Calculated properties

When Y5Co2Te2 (#63) is calculated with r2SCAN+rVV10, the average partial charge on yttrium by Bader partitioning is 1.32 e, the average partial charge on cobalt by Bader partitioning is -1.69 e and the average partial charge on tellurium by Bader partitioning is -1.61 e.
When Ba3Cu2Ga9 (#71) is calculated with r²SCAN, the average partial charge on barium by Bader partitioning is 1.15 e, the average partial charge on copper by Bader partitioning is -0.28 e and the average partial charge on gallium by Bader partitioning is -0.32 e.
We ran r²SCAN on Sc6TiSe8 (#225) and found that its average partial charge on scandium by Bader partitioning is 1.66 e, its average partial charge on titanium by Bader partitioning is 1.39 e and its average partial charge on selenium by Bader partitioning is -1.42 e.
When Cs2Bi3 (#69) is calculated with r2SCAN+rVV10, the average partial charge on cesium by Bader partitioning is 0.69 e and the average partial charge on bismuth by Bader partitioning is -0.46 e.
When Er3Cu4Sn4 (Immm) is calculated with r²SCAN, the average partial charge on erbium by Bader partitioning is 1.55 e, the average partial charge on copper by Bader partitioning is -0.37 e and the average partial charge on tin by Bader partitioning is -0.79 e.
When Zr2NbRu (#123) is calculated with r²SCAN, the average partial charge on zirconium by Bader partitioning is 1.17 e, the average partial charge on niobium by Bader partitioning is -0.68 e and the average partial charge on ruthenium by Bader partitioning is -1.66 e.
We ran r2SCAN+U on CrPaSb2O8 (Cmmm) and found that its average partial charge on chromium by Bader partitioning is 1.88 e, its average partial charge on protactinium by Bader partitioning is 2.96 e, its average partial charge on antimony by Bader partitioning is 2.52 e and its average partial charge on oxygen by Bader partitioning is -1.24 e.
We ran r2SCAN+U on Tl2NpTe2O8 (P-1) and found that its average partial charge on thallium by Bader partitioning is 0.79 e, its average partial charge on neptunium by Bader partitioning is 2.90 e, its average partial charge on tellurium by Bader partitioning is 2.33 e and its average partial charge on oxygen by Bader partitioning is -1.14 e.
We ran r²SCAN on Sc2MgPd4Al (P4/mmm) and found that its average partial charge on scandium by Bader partitioning is 1.64 e, its average partial charge on magnesium by Bader partitioning is 1.56 e, its average partial charge on palladium by Bader partitioning is -1.53 e and its average partial charge on aluminum by Bader partitioning is 1.29 e.
We ran r²SCAN on Pd3GaSn2 (Cmcm) and found that its average partial charge on palladium by Bader partitioning is -0.60 e, its average partial charge on gallium by Bader partitioning is 0.56 e and its average partial charge on tin by Bader partitioning is 0.63 e.
We ran r²SCAN on Ag2ZnF8 (#124) and found that its average partial charge on silver by Bader partitioning is 1.55 e, its average partial charge on zinc by Bader partitioning is 1.58 e and its average partial charge on fluorine by Bader partitioning is -0.58 e.
We ran r²SCAN on SrPd12Si6 (#166) and found that its average partial charge on strontium by Bader partitioning is 1.51 e, its average partial charge on palladium by Bader partitioning is -0.53 e and its average partial charge on silicon by Bader partitioning is 0.81 e.
When Ta3ReRu (#123) is calculated with r²SCAN, the average partial charge on tantalum by Bader partitioning is 0.82 e, the average partial charge on rhenium by Bader partitioning is -1.26 e and the average partial charge on ruthenium by Bader partitioning is -1.20 e.
When CaHgGe (#186) is calculated with r²SCAN, the average partial charge on calcium by Bader partitioning is 1.40 e, the average partial charge on mercury by Bader partitioning is -0.72 e and the average partial charge on germanium by Bader partitioning is -0.69 e.
When PdIn6Sn2 (#38) is calculated with r²SCAN, the average partial charge on palladium by Bader partitioning is -0.88 e, the average partial charge on indium by Bader partitioning is 0.22 e and the average partial charge on tin by Bader partitioning is -0.23 e.
When CaMgGa4 (#187) is calculated with r²SCAN, the average partial charge on calcium by Bader partitioning is 1.31 e, the average partial charge on magnesium by Bader partitioning is 1.57 e and the average partial charge on gallium by Bader partitioning is -0.72 e.
When Sr6Ag5Sn (#65) is calculated with r²SCAN, the average partial charge on strontium by Bader partitioning is 1.30 e, the average partial charge on silver by Bader partitioning is -1.21 e and the average partial charge on tin by Bader partitioning is -1.79 e.
When Ca5Cu (#12) is calculated with r²SCAN, the average partial charge on copper by Bader partitioning is -2.97 e.
When Ca3Ni4Ga2 (C2/m) is calculated with r²SCAN, the average partial charge on calcium by Bader partitioning is 1.33 e, the average partial charge on nickel by Bader partitioning is -0.80 e and the average partial charge on gallium by Bader partitioning is -0.38 e.
We ran r²SCAN on Co8RhSe8 (Fm-3m) and found that its average partial charge on cobalt by Bader partitioning is 0.44 e, its average partial charge on rhodium by Bader partitioning is 0.24 e and its average partial charge on selenium by Bader partitioning is -0.47 e.
When InHf3N2 (P63/mmc) is calculated with r²SCAN, the average partial charge on indium by Bader partitioning is -0.84 e, the average partial charge on hafnium by Bader partitioning is 1.61 e and the average partial charge on nitrogen by Bader partitioning is -1.99 e.
When CaNi4Si6 (#121) is calculated with r²SCAN, the average partial charge on calcium by Bader partitioning is 1.33 e, the average partial charge on nickel by Bader partitioning is -0.62 e and the average partial charge on silicon by Bader partitioning is 0.19 e.
We ran r2SCAN+rVV10 on β-glycine (C2H5O2N) (P21) and found that its average partial charge on carbon by Bader partitioning is 1.02 e, its average partial charge on hydrogen by Bader partitioning is 0.34 e, its average partial charge on oxygen by Bader partitioning is -1.29 e and its average partial charge on nitrogen by Bader partitioning is -1.18 e.
We ran r²SCAN on HfTiZnC (#160) and found that its average partial charge on hafnium by Bader partitioning is 1.54 e, its average partial charge on titanium by Bader partitioning is 1.52 e, its average partial charge on zinc by Bader partitioning is -0.93 e and its average partial charge on carbon by Bader partitioning is -2.13 e.
When CsLaHgCl6 (#163) is calculated with r2SCAN+rVV10, the average partial charge on cesium by Bader partitioning is 0.90 e, the average partial charge on lanthanum by Bader partitioning is 2.13 e, the average partial charge on mercury by Bader partitioning is 0.97 e and the average partial charge on chlorine by Bader partitioning is -0.67 e.
When Ni2In-type calcium fluoride is calculated with r²SCAN, the average partial charge on calcium by Bader partitioning is 1.69 e and the average partial charge on fluorine by Bader partitioning is -0.85 e.
We ran r2SCAN+rVV10 on Tl2USe2S2 (#71) and found that its average partial charge on thallium by Bader partitioning is 0.59 e, its average partial charge on uranium by Bader partitioning is 2.06 e, its average partial charge on selenium by Bader partitioning is -0.74 e and its average partial charge on sulfur by Bader partitioning is -0.88 e.
We ran r²SCAN on EuZn2Sn2 (#11) and found that its average partial charge on europium by Bader partitioning is 1.32 e, its average partial charge on zinc by Bader partitioning is -0.12 e and its average partial charge on tin by Bader partitioning is -0.54 e.
We ran r2SCAN+rVV10 on Cs4Ce3YS8 (#166) and found that its average partial charge on cesium by Bader partitioning is 0.79 e, its average partial charge on cerium by Bader partitioning is 1.89 e, its average partial charge on yttrium by Bader partitioning is 2.05 e and its average partial charge on sulfur by Bader partitioning is -1.36 e.
When Na2CdSn (P63/mmc) is calculated with r²SCAN, the average partial charge on sodium by Bader partitioning is 0.79 e, the average partial charge on cadmium by Bader partitioning is -0.27 e and the average partial charge on tin by Bader partitioning is -1.30 e.
We ran r²SCAN on SrZn6Ga2 (P4/mmm) and found that its average partial charge on strontium by Bader partitioning is 1.34 e, its average partial charge on zinc by Bader partitioning is -0.06 e and its average partial charge on gallium by Bader partitioning is -0.48 e.
We ran r²SCAN on TiCu4ZnAl2 (#141) and found that its average partial charge on titanium by Bader partitioning is 1.32 e, its average partial charge on copper by Bader partitioning is -1.04 e, its average partial charge on zinc by Bader partitioning is 0.24 e and its average partial charge on aluminum by Bader partitioning is 1.29 e.